DFT results

Formula  Space group  Theory  Computed band gap [eV]
TlZr$_5$  Amm2  r2SCAN-L  0.0
AlTc$_2$Sc$_4$Si  P4/mmm  r²SCAN  0.0
WBi$_2$O$_6$  C2/m  DD-RSH-CAM with spin-orbit coupling  3.6
C$_{20}$H$_{24}$Br$_2$N$_8$O$_6$S$_2$  P-1  HSE  3.2
AlTe  R-3m  MN12-SX  1.8
Hf2ZrS6  C2/m  HSE  1.7
Li2Cu2F5  P21/m  HSE  0.0
Zn$_3$AgSc$_6$  P2$_1$/m  r²SCAN  0.0